Simulation summary

- Sn4Sb2TeSe in Fmm2: r2SCAN+rVV10 DOS-weighted average of E − EF over occupied Se 4p states -3.51 eV
- Y4SnTe4 in C2/m, holes: HSE06 with spin–orbit coupling (PF/τ)_max (300 K) 2.0 ×10¹⁰ W/(m K² s), (PF/τ)_max (600 K) 5.9 ×10¹⁰ W/(m K² s), (PF/τ)_max (900 K) 9.7 ×10¹⁰ W/(m K² s)
- monoclinic Pd2PtBi4 in C2/m, monoclinic: r2SCAN+rVV10 real part of the relative permittivity at 633 nm -17, imaginary part of the relative permittivity at 633 nm 21
- rhombohedral PtRhTe3 in R-3m, rhombohedral: r2SCAN+rVV10 volume-normalised absorption cross-section of a small spherical particle in water over 400–700 nm 16 μm²/μm³, volume-normalised absorption cross-section of a small spherical particle in water over 700–1350 nm 6.2 μm²/μm³
- trigonal AuInSb in P3m1, trigonal, neutral In monovacancy (VIn), 27-atom supercell, elemental reference states: DFT-HSE06 (remark: doubtful: it includes the strain energy of another functional's geometry) energy of formation 0.64 eV
- cubic Ba2MgZn in Fm-3m, cubic: DFT-r2SCAN closest Ba–Mg contact distance 3.67 Å, closest Ba–Zn contact distance 3.67 Å
- monoclinic C11H22INO2 in P21, monoclinic: DFT-r2SCAN r2SCAN band gap without spin-orbit coupling 5.03 eV
- monoclinic CuScS2 in C2/m, monoclinic: DFT-r2SCAN distance to the convex hull 28 meV/atom, cohesive energy Ec 4.92 eV/atom, theoretical density 3.80 g/cm^3